DFT results

Crystal; Symmetry; System; Functional; Result
HfIrPdZn; I4̄m2, No. 119; -; r²SCAN; "asymmetry parameter of the electric field gradient at Hf 0.00; electric field gradient V_zz at Pd 4.31 ×10²¹ V/m²; asymmetry parameter of the electric field gradient at Pd 0.00"
YFe₂GeSi; I4mm, No. 107; -; r²SCAN; "ρλ along the worst axis 23.3 ×10⁻¹⁶ Ω m²; spin polarization of the current 80 %"
MgIr₂Ga; P4/mmm, No. 123; recoil-free γ-ray resonance absorption by iridium-193; r²SCAN; iridium isomer shift referenced to metallic iridium -0.79 mm/s
Zr3TiBi2P2; P3m1; -; PBEsol; lowest zone-centre optic mode frequency (negative when imaginary) 71.38 1/cm